Cs2Cu2F7 (C2/m); r²SCAN shifted to the HSE06 gap; RI (589 nm, ⊥ bc plane) 0.13; RI at 589 nm (along c) 1.54; refractive index for 589 nm light polarised parallel to the b-axis 1.85
BiPSc2 (P63/mmc), tin dopant on a bismuth site, substituted fraction x = 1/8; OFR2 (remark: doubtful: it includes the strain energy of another functional's geometry); energy of substitution 0.4 eV
AlZn5 (Amm2); r2SCAN meta-GGA; R at λ = 450 nm 85 %; R at λ = 550 nm 83 %; R at λ = 633 nm 81 %; R at λ = 650 nm 81 %
I-Cu2Se4W; Boltzmann equation in r²SCAN+rVV10; wave-like tunneling fraction of the lattice thermal conductivity at 300 K from the Boltzmann transport equation with r2SCAN 1.40 %; κL anisotropy (max/min) at 300 K from the r²SCAN phonon BTE 4.75; lowest directional κL at 300 K (r2SCAN, phonon BTE) 1.32 W m-1 K-1; mean ratio of phonon line width to phonon frequency at 300 K (DFT-BTE, r2SCAN) 1.07 %; average κ_lat (r2SCAN+vdW, 300 K) 4.6 W m-1 K-1